Simulation summary

With vdW-DF-cx, we obtain for Ca2ScO3 [P-3m1] a unit cell volume of 74.64 Å³ and a number of atoms in the cell of 6.
With PET-OMAD-S (machine-learned potential), we obtain for orthorhombic Sc₂PtPdGa₄ [Amm2] a unit cell volume (16 atoms) of 264.2 Å³.
With GGA-PBEsol, we obtain for hexagonal scandium disilicide [P6/mmm] a unit cell volume of 49.43 Å³, a number of atoms in the cell of 3 and a volume per atom of 16.48 Å³.
With r²SCAN+rVV10, we obtain for rhombohedral ordered Sn₀.₅Ge₀.₅Te [R3m] a unit cell volume (hexagonal axes, 12 atoms) of 354.5 Å³ and a volume per atom of 29.54 Å³.
Calculations on orthorhombic Mg₂CdZn₂Te₅ [Imm2] with r²SCAN yield a unit cell volume of 639.0 Å³, a number of formula units Z of 2 and a volume per atom of 31.95 Å³.
Calculations on monoclinic Ba₂Ru₃O₁₀ [C2/m] with r²SCAN yield a unit cell volume of 429.3 Å³ and a number of atoms in the cell of 30.
Calculations on monoclinic ordered Hf₀.₅Zr₀.₅OS [P2₁] with r²SCAN yield a unit cell volume of 185.4 Å³ and a number of atoms in the cell of 12.
With SG4, we obtain for tetragonal CsKTe [P4₂/mmc] a unit cell volume of 311.8 Å³, a number of atoms in the cell of 6 and a volume per atom of 51.96 Å³.
With PET-MAD-S 1.6 (machine-learned potential), we obtain for tetragonal LaAuSe [P4/nmm] a unit cell volume of 169.4 Å³ and a number of atoms in the cell of 6.
Calculations on orthorhombic Ba₂IrCoCd₄ [Amm2] with GGA-PBEsol yield a unit cell volume of 390.5 Å³ and a number of atoms in the cell of 16.
Calculations on Cs6Au4BrCl [I4/mmm] with MACE-MPA-0 (machine-learned potential) yield a unit cell volume of 971.0 Å³ and a number of formula units Z of 2.
With r²SCANh, we obtain for NaLiMgSe2 [P3m1] a unit cell volume of 111.2 Å³, a number of formula units Z of 1 and a volume per atom of 22.24 Å³.
Calculations on trigonal Ag₂PdCl₆ [P3̄1m] with r²SCAN yield a unit cell volume of 197.6 Å³ and a number of formula units Z of 1.
Calculations on trigonal TlAlPAs [P3m1] with GGA-PBEsol yield a unit cell volume (4 atoms) of 99.30 Å³.
With r²SCAN+rVV10, we obtain for cinnabar-type mercury selenide [P3₂21] a unit cell volume of 156.7 Å³ and a number of formula units Z of 3.
With LDA, we obtain for rhombohedral GeSi₅C₆ [R3] a unit cell volume (hexagonal axes) of 376.3 Å³, a number of formula units Z of 3 and a volume per atom of 10.45 Å³.